Within r²SCAN, tetragonal CaNbSn (#139) is found to have a unit cell volume of 298.1 Å³ and a number of formula units Z of 4.
rhombohedral LiBiO₃ (#148) was studied in rSCAN, where its unit cell volume (hexagonal axes, 30 atoms) equals 372.6 Å³.
Within optB88-vdW, tetragonal Mg₅LaY₄ (#123) is found to have a unit cell volume of 275.6 Å³ and a number of atoms in the cell of 10.
zircon-type HoPO₄ was studied in PBE0, where its unit cell volume (24 atoms) equals 283.2 Å³.
Within r²SCAN+D3(BJ), tetragonal Hf₃AgGa₂ (#123) is found to have a unit cell volume (Z = 1) of 108.5 Å³.
tetragonal Ca₂Be₄Ge₃B₆ (#123) was studied in PBE, where its unit cell volume equals 191.4 Å³ and its number of formula units Z equals 1.
Within rigid-ion Morse (force field), tetragonal Sr₃ZrSn₂O₉ (#123) is found to have a unit cell volume of 207.0 Å³ and a number of atoms in the cell of 15.
rhombohedral Sr₂TeI₂ (#166) was studied in BEEF-vdW, where its unit cell volume (hexagonal axes, Z = 3) equals 684.4 Å³.
Within PET-OMat-S (machine-learned potential), LaPu2B6C3 (R-3m) (remark: not the ground state) is found to have a unit cell volume (hexagonal axes, Z = 3) of 424.1 Å³.
Within r²SCAN, Na7BaUP (P4/nmm) is found to have a unit cell volume of 741.8 Å³, a number of formula units Z of 2 and a volume per atom of 37.09 Å³.
orthorhombic SrEu₂F₆ (#71) was studied in r²SCAN, where its unit cell volume equals 293.0 Å³ and its number of formula units Z equals 2.
Mn2Au4Ni3 (C2/m) was studied in PET-OMat-S (machine-learned potential), where its unit cell volume equals 263.6 Å³ and its number of formula units Z equals 2.
Within r²SCAN+U, Ca3V10O25 (P1) is found to have a unit cell volume of 960.6 Å³ and a number of atoms in the cell of 76.
trigonal Rb₅Ag₃ (#156) was studied in PET-OMAD-S (machine-learned potential), where its unit cell volume equals 438.2 Å³ and its number of formula units Z equals 1.
delafossite PtCoO₂ was studied in SG4, where its unit cell volume (hexagonal axes) equals 120.8 Å³ and its number of formula units Z equals 3.
Within PBEsol, orthorhombic Ta₂VMn₃Sn₂ (#38) is found to have a unit cell volume of 247.8 Å³ and a number of atoms in the cell of 16.
cubic PtAlGe (#216) was studied in r²SCAN+SOC, where its unit cell volume equals 207.3 Å³ and its number of atoms in the cell equals 12.
Within PBEsol, tetragonal Zr₅Zn (#123) is found to have a unit cell volume of 125.2 Å³, a number of atoms in the cell of 6 and a volume per atom of 20.87 Å³.
Within PBEsol, rhombohedral Zr₆CN₅ (#155) is found to have a unit cell volume (hexagonal axes) of 440.9 Å³ and a number of atoms in the cell of 36.
orthorhombic TlGaSiSe₄ (#23) was studied in r²SCAN+rVV10, where its unit cell volume equals 393.7 Å³ and its number of atoms in the cell equals 14.
tetragonal AcNiSn (#109) was studied in r²SCAN, where its unit cell volume (12 atoms) equals 315.4 Å³.
Within PBE+D3(BJ), tetragonal SnS₂ (#122) is found to have a unit cell volume of 317.5 Å³ and a number of atoms in the cell of 12.
orthorhombic La₂ScRhPd₂Sn₃ (#38) was studied in r²SCAN, where its unit cell volume equals 403.6 Å³ and its number of atoms in the cell equals 18.
Within PBEsol, tetragonal Co₈Ge (#139) is found to have a unit cell volume (Z = 2) of 190.9 Å³.